Calculated properties

Formula & Symmetry & Case & Theory & Orbital moment of the most magnetic element [μB] \\
\hline
AlCoMn & I4mm & on the lattice of MnCoGa & DFT-PBEsol & 0.018 \\
Ag$_2$FeNi & P4mm & - & DFT-PBEsol & 0.075 \\